First-principles data

[r2SCAN meta-GGA] ZrO₂ (space group Pca2₁): volume of the unit cell (12 atoms) = 136.7 Å³
[r2SCAN meta-GGA] RbIO4 (space group I41/a): unit cell volume (Z = 4) = 457.4 Å³
[DFT-LDA] Ag2ZnSnS3Se (space group Cm): volume of the conventional unit cell (16 atoms) = 358.0 Å³, volume per atom = 22.37 Å³
[r2SCAN+D3(BJ)-ATM] YAgTeSe (space group Cmm2): unit cell volume (16 atoms) = 426.8 Å³
[DFT (PBEsol)] Y₄CaSrO₈ (space group F4̄3m): unit cell volume = 891.3 Å³, number of formula units Z = 4
[r2SCAN+rVV10] K₂NiC₂N₂ (space group P4₂/mnm): unit cell volume (14 atoms) = 300.7 Å³
[r2SCAN meta-GGA] Sr3Cd11 (space group Immm): volume of the unit cell (Z = 2) = 727.7 Å³
[r2SCAN meta-GGA] BaPbAl4S8 (space group P422): volume of the conventional unit cell (Z = 1) = 342.4 Å³, volume per atom = 24.46 Å³
[vdW-DF-C09] Cd₂SSe (space group P4/mmm): volume of the conventional unit cell = 85.08 Å³, number of formula units Z = 1
[PET-OMat-S (machine-learned potential)] ZnLiNaSiSe₄ (space group Pc): cell volume V (Z = 2) = 409.8 Å³, volume per atom = 25.61 Å³
[HSE06 hybrid DFT] scheelite NbLaO₄: unit cell volume = 338.6 Å³, number of formula units Z = 4
[DFT (PBE)] rock salt ZrN (space group Fm3̄m): cell volume (Z = 4) = 96.97 Å³
[rev-vdW-DF2] Cs₂Se (space group Pnma): cell volume V (Z = 4) = 518.0 Å³
[DFT (PBEsol)] ScCrC2 (space group Pnma): unit cell volume (Z = 4) = 161.0 Å³
[r2SCAN meta-GGA] Cu₂KO₃ (space group Cmmm): conventional cell volume (Z = 2) = 174.6 Å³, volume per atom = 14.55 Å³
[LAK] Nb3Au (space group Pm-3n): volume of the conventional unit cell = 147.9 Å³, number of formula units Z = 2, volume per atom = 18.49 Å³